DFT results

Sc2AlB2 (Cmmm) was studied in DFT (r2SCAN), where its bare Drude plasma energy equals 3.88 eV, its lowest unscreened intraband plasma energy over electric-field directions equals 3.25 eV, its energy of the lowest-lying plasmon equals 17.71 eV, its total solar absorptance of an opaque surface equals 50 %, its fraction of daylight transmitted by a 10-nm-thick film equals 28 % and its hyperbolic bandwidth equals 0.00 eV.

Sc2ZnIn (P4/mmm) was studied in DFT (r2SCAN), where its bare Drude plasma energy equals 3.31 eV, its lowest unscreened intraband plasma energy over electric-field directions equals 2.95 eV, its energy of the lowest-lying plasmon equals 13.06 eV, its −ε1/ε2 at 633 nm equals 0.03, its total solar absorptance of an opaque surface equals 47 % and its fraction of daylight transmitted by a 10-nm-thick film equals 24 %.

Within DFT (r2SCAN), orthorhombic LuMnSi (Pnma, no. 62) is found to have a bare Drude plasma energy of 2.07 eV, a lowest unscreened intraband plasma energy over electric-field directions of 1.89 eV, an energy of the lowest-lying plasmon of 16.58 eV, a total solar absorptance of an opaque surface of 49 %, a fraction of daylight transmitted by a 10-nm-thick film of 28 % and a hyperbolic bandwidth of 0.00 eV.

Within DFT (r2SCAN), Chevrel-phase NdMo6Se8 is found to have a bare Drude plasma energy of 1.21 eV, a lowest unscreened intraband plasma energy over electric-field directions of 0.82 eV, an energy of the lowest-lying plasmon of 19.89 eV, a total solar absorptance of an opaque surface of 60 %, a fraction of daylight transmitted by a 10-nm-thick film of 30 % and a hyperbolic bandwidth of 0.00 eV.

tetragonal LaRuPdSi2 (I-4m2, no. 119) was studied in DFT (r2SCAN), where its bare Drude plasma energy equals 3.94 eV, its lowest unscreened intraband plasma energy over electric-field directions equals 3.37 eV, its energy of the lowest-lying plasmon equals 15.14 eV, its −ε1/ε2 at 633 nm equals 0.11, its total solar absorptance of an opaque surface equals 46 % and its fraction of daylight transmitted by a 10-nm-thick film equals 32 %.

Within DFT (r2SCAN), trigonal HfZrC (P3m1, no. 156) is found to have a bare Drude plasma energy of 3.68 eV, a lowest unscreened intraband plasma energy over electric-field directions of 2.54 eV, an energy of the lowest-lying plasmon of 7.02 eV, a total solar absorptance of an opaque surface of 53 %, a fraction of daylight transmitted by a 10-nm-thick film of 45 % and a hyperbolic bandwidth of 0.00 eV.

Within DFT (r2SCAN), monoclinic Ca3Pa2ZrN6 (C2/m, no. 12) is found to have a bare Drude plasma energy of 2.64 eV, a lowest unscreened intraband plasma energy over electric-field directions of 2.06 eV, an energy of the lowest-lying plasmon of 1.64 eV, a width of the transparency window above the plasmon of 0.00 eV, a total solar absorptance of an opaque surface of 69 % and a fraction of daylight transmitted by a 10-nm-thick film of 70 %.

Within DFT (r2SCAN), ScZn2In (P4/mmm) is found to have a bare Drude plasma energy of 6.16 eV, a lowest unscreened intraband plasma energy over electric-field directions of 5.90 eV, an energy of the lowest-lying plasmon of 12.83 eV, a −ε1/ε2 at 633 nm of 0.06, a total solar absorptance of an opaque surface of 38 % and a fraction of daylight transmitted by a 10-nm-thick film of 24 %.